First-principles data

- rhombohedral NiPd2Sn4 (space group #166): r²SCAN volume 20.2 Å³ per atom
- tetragonal CaLuZn (space group #107): PBEsol lowest zone-center optical phonon frequency (negative if imaginary) 113.0 cm^-1, 300 K lattice-scattering resistivity in the basal plane 46.47 μΩ·cm, phonon-limited electrical resistivity ρc at 300 K 47.65 μΩ·cm, electron-phonon mass enhancement parameter λ 0.351, 300 K electron mean free path 4.106 nm
- trigonal Pb2CdBr6 (space group #147): r2SCAN+rVV10 ΔE_hull 28 meV per atom, cohesive energy per atom 2.85 eV per atom, density ρ 5.94 g/cc, spin-orbit-corrected formation energy per atom -0.961 eV per atom
- hexagonal Al3BC3 (space group #194): r²SCAN ΔE_hull 6 meV per atom, cohesive energy per atom 5.90 eV per atom, density ρ 2.67 g/cc [expt.: Al3BC3 (phase not stated): density = 2.58 g/cm³ (ceramic)]
- triclinic C11H8N3NiS4 (space group #2): r2SCAN+rVV10 valence band effective density of states Nv at 300 K 3.9e+20 per cm³, VB1–VB2 splitting in the spin channel of the VBM 0.03 eV, E_VBM − E_VBM(opposite spin) 0.73 eV
- cubic NaYRuH6 (space group #216), Ru_i defect: r2SCAN with HSE06 band edges (remark: further charges may be stable) 0–0 transition energy for hole capture starting from charge state +1 2.50 eV, relaxation energy for hole capture in charge state +1 0.44 eV, mean phonon energy ħω for hole capture at q = +1 158 meV, Huang–Rhys factor S (lower bound, hole capture, q = +1) 2.8, crossing-point barrier for nonradiative multiphonon hole capture by the center in charge state +1 2.45 eV, peak photon energy emitted if hole capture by the +1 charge state is radiative 2.07 eV
- orthorhombic ZrTi2Ge (space group #63): r²SCAN Zr 4d projected DOS at the Fermi level (states/eV per Zr atom) 0.72, Ti 3d projected DOS at the Fermi level (states/eV per Ti atom) 0.84, Ge 4s projected DOS at the Fermi level (states/eV per Ge atom) 0.007, Ge 4p projected DOS at the Fermi level (states/eV per Ge atom) 0.11
- tetragonal La4CuZn3 (space group #123): r²SCAN elastic shear modulus 24.6 GPa, elastic modulus 63.6 GPa, Poisson's ratio ν 0.29, density ρ 6.53 g/cc, bulk modulus −V(∂P/∂V) 50.8 GPa, universal anisotropy 0.47